DFT results

Ba4As2Te (space group I-42d, No. 122), light: 638, lifetime: 1, gap: HSE06, bands: semilocal by HSE06, with r²SCAN's spin-orbit correction -> theoretical band gap E_g in the photovoltaic cell 1.66 eV
BiIn2Se4I (space group Pnma) by HSE06, with r²SCAN's spin-orbit correction -> theoretical band gap E_g in the photovoltaic cell 1.77 eV